Yb on Ag's site in Ag2ZnIn2S5 (space group Cm) (site 2a at 0 0 0, in the growth that favours it most) was studied in r2SCAN with HSE06 band edges (remark: further charges may be stable), where its defect formation energy at the valence band maximum (q = +2) equals -0.17 eV and its defect formation energy at the valence band maximum (q = +1) equals 0.14 eV. Within r2SCAN+U, ZnCoP2O7 (space group P21/c, monoclinic) is found to have a magnitude of e²qQ/h at the Co site of 88.6 MHz and a maximum cobalt nuclear quadrupole resonance (NQR) frequency of 18.3 MHz. BaCaZnSb2 (space group Cmc21, orthorhombic) was studied in r2SCAN + spin-orbit coupling (remark: The undoped crystal's own electrons and holes change the coefficient by 10 μV/K or more up to 10¹⁸ per cm³ at 300 K, up to 10¹⁹ at 600 K and up to 10¹⁹ at 900 K, and the second set's often at heavier doping and lower temperature too. Those values, of which some even have their sign reversed, hang on the gap, and on giving electrons and holes the same relaxation time. r2SCAN usually makes a gap too narrow. HSE06 gives these bands a gap of 0.36 eV), where its intrinsic Seebeck coefficient at 600 K with DOS scattering equals -62 μV/K and its intrinsic Seebeck coefficient at 900 K with DOS scattering equals -72 μV/K. Within r2SCAN+U, V3O4F2 (space group Pc) is found to have a theoretical direct band gap of 0.50 eV. Within r2SCAN, Li2Pb3US6 (space group C2/m) is found to have an E above hull of 27 meV/atom, a cohesive energy (E_coh) of 4.05 eV atom⁻¹, a crystal density of 6.18 g/cm3 and a formation energy with SOC of -1.090 eV atom⁻¹. Within r2SCAN, AcMnOsGe2 (space group I-4m2) is found to have a μ0M of 0.32 T and a P(EF) of 46 %. SbSeO (space group I4/mmm, tetragonal) was studied in r2SCAN (remark: doubtful: the gap is so narrow that the bands may be crossed or inverted), where its theoretical energy band gap equals 0.11 eV. Within r2SCAN, Co2FeGa (space group P4/mmm) is found to have a K0 of 197 GPa. Within PBE0, a N-for-O substitution in zircon (ZrSiO4) (remark: the host may rearrange around N_O(+4)) is found to have a (4+/2+) level relative to the valence band maximum of 1.46 eV. Within r2SCAN, Hf2ZrGa4 (space group I4/mmm, tetragonal) is found to have a Hf 5d orbital occupancy per atom of 3.2, a barycentre of the filled part of the Hf 5d band referenced to the Fermi energy of -2.21 eV, a Zr 4d orbital occupancy per atom of 2.9, a barycentre of the filled part of the Zr 4d band referenced to the Fermi energy of -1.50 eV, a Ga 4s orbital occupancy per atom of 1.0 and a barycentre of the filled part of the Ga 4s band referenced to the Fermi energy of -6.93 eV. Within r2SCAN, K2Re3Se6 (space group C2/c, monoclinic) is found to have a V/N of 24.8 Å³ per atom. Within rev-vdW-DF2, Al6Te2Se3S (space group P3m1, trigonal) (+2% biaxial strain in the (0001) plane) is found to have a harmonic mean of the directional hole effective masses of 0.369 m₀, a total energy per atom referenced to zero strain of 6.252 meV/atom and an average of the two in-plane principal stresses (tension taken as positive) of 1.878 GPa. Within optPBE-vdW, SrMg2In3Pd2 (space group Cm, monoclinic) is found to have an enthalpy of formation of -0.51 eV atom⁻¹. P-6m2 InSe(0001) on Fm-3m ThO2(111) was studied in r2SCAN+rVV10 with HSE06 band edges, where its valence band discontinuity ΔEv (positive if higher in InSe) equals 1.03 eV and its conduction band discontinuity ΔEc (positive if higher in InSe) equals -3.90 eV. Within r2SCAN+U, NiCoFeO4 (space group Imma, orthorhombic) (at 300 K) is found to have a median mean free path of heat carriers of 160 nm, a median group velocity of heat-carrying phonons of 3.9 km s⁻¹ and a median lifetime of heat-carrying phonons of 37 ps. Co3Ga (space group P63/mmc, hexagonal) was studied in r2SCAN, where its unscreened Drude plasma energy equals 5.90 eV, its lowest bare plasma energy over all polarisations equals 5.42 eV, its first (lowest) plasmon energy equals 14.85 eV, its plasmonic figure of merit −ε′/ε″ at 633 nm equals 0.60, its αs (opaque sample) equals 31 % and its T_lum (film thickness 10 nm) equals 24 %. Within WC, Ba2CdSe2F2 (space group P-4m2, tetragonal) is found to have an enthalpy of formation of -2.41 eV atom⁻¹. Within r2SCAN, K2ReF6 (space group P-3m1, trigonal) is found to have a me* of 24.00 m₀. Within HSE06, Se on Cd's site in Cd8Te7Se (space group F-43m) (site 16e at 0.13 0.13 0.13) (remark: further charges may be stable) is found to have a (2+/1+) level relative to the valence band maximum of 0.12 eV, a (2+/1+) level's depth below the conduction band minimum of 1.28 eV, a (1+/0) level relative to the valence band maximum of 0.29 eV and a (1+/0) level's depth below the conduction band minimum of 1.12 eV. Within r2SCAN, Ca2Pd3Ge2 (space group Pmma) is found to have a width of the energy range where the principal components of Re ε differ in sign of 0.00 eV and an interband ε2 averaged over 800–2500 nm of 31. Within r2SCAN, YFe3 (space group P63/mmc, hexagonal) is found to have an elastic shear modulus of 54.3 GPa, a Young's modulus of elasticity of 140 GPa, a Poisson ratio (ν) of 0.29, a crystal density of 6.74 g/cm3, an incompressibility K of 111 GPa and a Ranganathan–Ostoja-Starzewski anisotropy index of 0.09. La8AgAl2 (space group Immm, orthorhombic) was studied in r2SCAN, where its electric field gradient Vzz at Ag equals -3.98 ×10²¹ V/m², its η of the EFG at Ag equals 0.80, its electric field gradient Vzz at Al equals 1.21 ×10²¹ V/m², its η of the EFG at Al equals 0.24, its magnitude of e²qQ/h at the Al site equals 4.29 MHz and its maximum aluminum nuclear quadrupole resonance (NQR) frequency equals 1.27 MHz. ordered Ba0.2Sr0.8 (space group C2/m, monoclinic) was studied in r2SCAN, where its maximum ρλ over the transport axes equals 76.3 ×10⁻¹⁶ Ω m². Within r2SCAN, Mn6NiGaN2 (space group Fm-3m, cubic) is found to have an electric field gradient Vzz at N of 0.00 ×10²¹ V/m².